Compound & Symmetry & Theory & Result \\
\hline
tetragonal MgHg$_{4}$Se$_{5}$ & I-4 & r2SCAN & cell volume V 577.0 Å³; number of formula units Z 2 \\
h-ScN & P63/mmc & PET-OMAD-S+D3(BJ) (machine-learned potential) & cell volume V 51.39 Å³; number of atoms in the cell 4; volume per atom 12.85 Å³ \\
chalcopyrite CuGaS$_{2}$ & - & r2SCAN & cell volume V (16 atoms) 297.4 Å³ \\
tetragonal Cd$_{2}$SiGeN$_{4}$ & I-4 & MACE-MPA-0+D3(BJ) (machine-learned potential) & cell volume V 199.8 Å³; number of atoms in the cell 16 \\
monoclinic LaP$_{2}$ & P2$_{1}$/c & r2SCAN+rVV10 & cell volume V 272.6 Å³; number of atoms in the cell 12 \\
tetragonal ordered Hg$_{0.5}$Zn$_{0.5}$Te & P-4m2 & Stillinger-Weber (force field) & cell volume V (4 atoms) 123.7 Å³ \\
NbGaPd2 & F222 & r2SCAN & cell volume V (16 atoms) 246.9 Å³ \\
PbSi4C5 & R3m & GFN1-xTB (tight binding) & cell volume V (hexagonal axes, 30 atoms) 370.1 Å³ \\
hexagonal Li$_{8}$SiO$_{6}$ & P6$_{3}$cm & MACE-MPA-0 (machine-learned potential) & cell volume V (30 atoms) 281.3 Å³ \\
Nb3Cr2FeB & Fd-3m & PBE & cell volume V (112 atoms) 1568 Å³; volume per atom 14.00 Å³ \\
Rb2Zn3S4 & Ibam & r2SCAN & cell volume V 865.1 Å³; number of atoms in the cell 36 \\
monoclinic Sb$_{3}$GaPAs$_{3}$ & Cm & PBEsol & cell volume V (16 atoms) 412.3 Å³; volume per atom 25.77 Å³ \\
rhombohedral Al$_{2}$NP & R3m & PBE & cell volume V (hexagonal axes, 12 atoms) 183.4 Å³; volume per atom 15.28 Å³ \\
cubic NaBaSrO$_{6}$I & F-43m & HSE06 & cell volume V 559.0 Å³; number of formula units Z 4; volume per atom 13.97 Å³ \\
triclinic Ba$_{10}$MgMn$_{6}$O$_{24}$F$_{2}$ & P1 & r2SCAN+U & cell volume V 746.5 Å³; number of atoms in the cell 43; volume per atom 17.36 Å³ \\
orthorhombic Y$_{2}$CuTe & Cmcm & PBEsol & cell volume V 391.7 Å³; number of formula units Z 4 \\